With r2SCAN meta-GGA, we obtain for Mg2RuAg [Fm-3m] a magnetic moment of 0.00 μB per formula unit. Calculations on CsLuSn2O6 [P63/mcm] with r2SCAN meta-GGA yield a magnetic moment of 0.00 μB/formula unit. Calculations on NaScP2S6 [P-31c] with r2SCAN meta-GGA yield a net magnetic moment per formula unit of 0.00 μB. With r2SCAN meta-GGA, we obtain for Ho4BS3 [R-3m] (remark: 4f moments left out; the magnetic order is undecided) a net magnetic moment of 0.60 μB/formula unit. With r2SCAN+rVV10, we obtain for Ba2Pb [Pnma] a total magnetic moment of 0.00 μB per formula unit. With DFT (PBEsol), we obtain for V2GaS4 [I41/amd] a magnetic moment of 0.00 μB per formula unit. With r2SCAN meta-GGA, we obtain for Ru3Ge4As3 [Im-3m] a total spin moment per formula unit of 0.00 μB. Calculations on Ca7Tl3N2 [Cmmm] with DFT (PBE) yield a total spin moment per formula unit of 0.00 μB. Calculations on β-NiS with MS2 (remark: in its own antiferromagnetic order) yield a net magnetic moment of 0.00 μB per formula unit. With r2SCANh, we obtain for Na2Zn4W4SiO16F6 [C2/m] a magnetic moment of 0.00 μB/formula unit. With TASK, we obtain for ZnCoS2 [P-4m2] a net moment of 0.00 μB per formula unit. Calculations on Cs2Sn2S5 [C2/c] with r2SCAN+rVV10 yield a net moment per formula unit of 0.00 μB. With r2SCAN meta-GGA, we obtain for MgBe2F6 [C2] a total spin moment of 0.00 μB/formula unit. Calculations on RbAs3O6 [P-1] with HSEsol yield a net moment of 0.00 μB/formula unit. Calculations on W4SeS7 [P63mc] with r2SCAN meta-GGA yield a total spin moment per formula unit of 0.00 μB. Calculations on Sr5Ag6Te2 [R-3m] with DFT (PBE) yield a total spin moment of 0.00 μB per formula unit. With r2SCAN meta-GGA, we obtain for Ti8C3N [R-3m] a net magnetic moment of 0.00 μB per formula unit. With r2SCAN meta-GGA, we obtain for LiAg2VO4 [Cmce] a magnetic moment per formula unit of 0.00 μB. Calculations on Ba6Pb2Bi [I4mm] with r2SCAN meta-GGA yield a total magnetic moment per formula unit of 1.0 μB. With HSE06 hybrid DFT, we obtain for Li5Cu4V3S12 [P222] a magnetic moment of 0.00 μB/formula unit. With r2SCAN meta-GGA, we obtain for PbTi2GeO6 [R3] a magnetic moment per formula unit of 0.00 μB. With r2SCAN meta-GGA, we obtain for LaH3 [Fm-3m] a magnetic moment of 0.00 μB per formula unit. Calculations on Be2HCl3 [P-31m] with r2SCAN+rVV10 yield a total spin moment of 0.00 μB/formula unit. Calculations on Cs2Ba2Au7Sn2 [R-3m] with DFT (PBE) yield a net moment of 0.00 μB per formula unit. With r2SCAN meta-GGA, we obtain for Mg2Ni5CuB [P4/mmm] a net moment per formula unit of 0.00 μB. Calculations on VMnFeMg [P-43m] with r2SCAN meta-GGA (remark: doubtful; another spin order may be lower) yield a net magnetic moment of 4.11 μB per formula unit. Calculations on MnV2S6 [C2/m] with MVS yield a net magnetic moment per formula unit of 4.29 μB. With DFT (PBEsol), we obtain for CrBiS2 [C2/m] (remark: doubtful: it relaxed to a cell whose proportions differ from the given one's by over 8%) a net moment of 0.00 μB per formula unit. With r2SCAN+U, we obtain for Mg6Mo2O9 [P-1] a total spin moment per formula unit of 0.00 μB. With r2SCAN meta-GGA, we obtain for IrAl2 [Pnma] a net moment of 0.00 μB/formula unit. Calculations on BaSc2O [Pm] with r2SCAN meta-GGA (remark: the magnetic order is undecided) yield a magnetic moment of 0.00 μB/formula unit. Calculations on MgMn5O8 [C2] with PBE+U (remark: another spin order may be lower) yield a magnetic moment per formula unit of 5.00 μB.